DFT results

hexagonal KCaBO3 (P63/mmc) was studied in DFT-r2SCAN, where its DOS effective mass md* of the conduction band equals 0.58 m₀, its Nc at 300 K equals 1.1e+19 cm^-3, its energy separation to the next conduction band equals 1.90 eV, its hole effective mass equals 1.8 m₀, its density-of-states mass md* for holes equals 2.5 m₀ and its effective density of states in the valence band at 300 K equals 9.9e+19 cm^-3.
Within DFT-r2SCAN, rhombohedral Sc4RhZn2Al (R-3m) is found to have a bulk elastic modulus of 95 GPa.
Within r2SCAN+rVV10, monoclinic K2Zn2Te2S (C2/m) is found to have a volume per atom of 29.0 Å³ per atom.
Within DFT-PBEsol, monoclinic Zn4TeSSe2 (Cm) is found to have a heat of formation of -0.61 eV per atom.